Computed values

According to DFT (PBEsol), Mo4AuGeC2 in P-6m2 has a single-crystal elastic constant C33 of 342.2 GPa, a single-crystal elastic constant C44 of 77.82 GPa, a ν (Hill average) of 0.342, a longitudinal acoustic velocity (polycrystalline average) of 5.727 km/s, a polycrystalline shear wave velocity of 2.809 km/s and a Debye temperature from elastic constants of 395.9 K.
At the DFT (r2SCAN) level, Al2InB3P3Sb3 in P31m shows a bulk modulus of 87 GPa.
At the r²SCAN+rVV10 level, CaYRh in I4mm shows a bulk modulus of 48 GPa.
According to DFT (r2SCAN), Hf3ZrN in Cm has a Hf–N nearest-neighbor distance of 2.19 angstrom, a Zr–N nearest-neighbor distance of 2.25 angstrom and a Hf–Zr nearest-neighbor distance of 3.16 angstrom.
According to DFT (r2SCAN), CaPd6Al4 in P-6m2 has a R(450 nm) of 48 %, a R(550 nm) of 52 %, a R(633 nm) of 59 % and a R(650 nm) of 60 %.
According to r²SCAN with HSE06 band edges, C on O's site in beta-La2WO6 in P212121 (site 4a at 0.17 0.3 0.25, in the growth that favours it most) (remark: further charges may be stable) has a formation energy at the VBM for charge state -2 of 9.74 eV.
At the r²SCAN+rVV10 level, manganese phosphorus trisulfide (MnPS3) in P-31m (at a temperature of 300 K) shows a cutoff frequency for 50% of the phonon heat transport of 43 cm-1 and a cutoff frequency for 90% of the phonon heat transport of 96 cm-1.
According to r²SCAN with spin–orbit coupling, Ra2AgIO6 in Fm-3m has a spin-orbit-induced spin splitting in the valence band of 0.00 meV, a valence-band spin-splitting coefficient α of 0.00 eV Å, a CB spin splitting of 0.00 meV and a spin-splitting coefficient α_CB of 0.00 eV Å.
According to hybrid DFT (HSE06), EuGeF6 in Fm-3m has a theoretical E_g^dir of 2.44 eV.
At the OFR2 level, SrLaVO4 in I4mm shows a magnetic moment per atom of 0.3 μ_B/atom.
According to r²SCAN+rVV10 shifted to the HSE06 gap, Rb2CeNpS6 in Fm-3m has a refractive index extrapolated to infinite wavelength of 3.36, an ε_∞ of 11.3, a 589 nm refractive index of 2.24, an optical absorption edge at 1 μm⁻¹ (direct transitions only) of 0.82 eV, a theoretical blueshift of the absorption onset from the bandgap of 0.02 eV and an optical absorption edge at 10 μm⁻¹ (direct transitions only) of 0.91 eV.
According to DFT (r2SCAN), Pb2InAlS5 in Cmc21 has a 6s orbital population per Pb atom (occupied states) of 1.9, a mean energy of the filled lead 6s states measured from the valence band edge of -6.89 eV, a 6p orbital population per Pb atom (occupied states) of 1.4, a 5s orbital population per In atom (occupied states) of 0.9, a mean energy of the filled indium 5s states measured from the valence band edge of -6.05 eV and a 5p orbital population per In atom (occupied states) of 1.5.